First-principles data

[DFT-r2SCAN] O6 Pd1 Sb1 Sr1 in P312, #149: sizes of spin moments (with spin-orbit coupling, Pd) = 0.24 μB, net spin moment (with spin-orbit coupling) = 0.99 μB per formula unit
[DFT-r2SCAN] Mn1 Ni6 Ta1 in P4/mmm, #123: sizes of spin moments (with spin-orbit coupling, Mn) = 3.77 μB, sizes of spin moments (with spin-orbit coupling, Ni) = 0.23 μB, net spin moment (with spin-orbit coupling) = 4.97 μB per formula unit
[r2SCAN+U] Ni1 O6 Pt1 Sr3 in R-3c, #167: sizes of spin moments (with spin-orbit coupling, Ni) = 1.70 μB, net spin moment (with spin-orbit coupling) = 2.00 μB per formula unit
[DFT-r2SCAN] Ir1 Pd4 Pt15 in P4/mmm, #123: sizes of spin moments (with spin-orbit coupling, Ir) = 0.00 μB, sizes of spin moments (with spin-orbit coupling, Pd) = 0.00 μB, sizes of spin moments (with spin-orbit coupling, Pt) = 0.00 μB, net spin moment (with spin-orbit coupling) = 0.00 μB per formula unit
[DFT-r2SCAN] C3 Hf2 Si3 V4 in C2/c, #15: sizes of spin moments (with spin-orbit coupling, V) = 0.20 μB
[DFT-r2SCAN] Y3BiRu4O14 in R-3m: sizes of spin moments (with spin-orbit coupling, Ru) = 1.12 μB
[DFT-r2SCAN] Hf2 Pd1 V1 in P4/mmm, #123: sizes of spin moments (with spin-orbit coupling, V) = 1.76 μB
[DFT-r2SCAN] Cm2O3 in P-3m1, #164: sizes of spin moments (with spin-orbit coupling, Cm) = 6.13 μB
[DFT-r2SCAN] Al2 Co2 Cu2 Hf1 Ti1 in P-4m2, #115: sizes of spin moments (with spin-orbit coupling, Co) = 1.35 μB
[DFT-r2SCAN] Pa4CmO10 in R-3m, #166: sizes of spin moments (with spin-orbit coupling, Pa) = 0.31 μB, sizes of spin moments (with spin-orbit coupling, Cm) = 6.28 μB
[DFT-r2SCAN] Co1 Ga4 Ir3 in I4/mmm, #139: sizes of spin moments (with spin-orbit coupling, Co) = 1.33 μB
[r2SCAN+rVV10] Cs3 S6 Sr2 U1 in C2/m, #12: sizes of spin moments (with spin-orbit coupling, U) = 1.10 μB, net spin moment (with spin-orbit coupling) = 0.93 μB per formula unit
[r2SCAN+rVV10] Cr2 Hg2 S6 Ti1 in C2/m, #12: sizes of spin moments (with spin-orbit coupling, Cr) = 2.58 μB
[DFT-r2SCAN] Fe1 Ni2 Ta1 in P4/mmm, #123: sizes of spin moments (with spin-orbit coupling, Ta) = 0.35 μB, sizes of spin moments (with spin-orbit coupling, Fe) = 1.89 μB, sizes of spin moments (with spin-orbit coupling, Ni) = 0.16 μB, net spin moment (with spin-orbit coupling) = 0.94 μB per formula unit
[r2SCAN+U] Bi6 Co1 O16 S2 in C2, #5: sizes of spin moments (with spin-orbit coupling, Co) = 2.51 μB, net spin moment (with spin-orbit coupling) = 3.00 μB per formula unit
[DFT-r2SCAN] Al1 Ni3 Pt12 in P4/mmm, #123: sizes of spin moments (with spin-orbit coupling, Ni) = 1.01 μB
[DFT-r2SCAN] Fe4 Ga1 Ta1 in F-43m, #216: sizes of spin moments (with spin-orbit coupling, Ta) = 0.76 μB, sizes of spin moments (with spin-orbit coupling, Fe) = 2.30 μB, net spin moment (with spin-orbit coupling) = 7.66 μB per formula unit
[r2SCAN+U] LiNiIrO4 in Imma: sizes of spin moments (with spin-orbit coupling, Ni) = 1.55 μB, sizes of spin moments (with spin-orbit coupling, Ir) = 0.73 μB, net spin moment (with spin-orbit coupling) = 0.09 μB per formula unit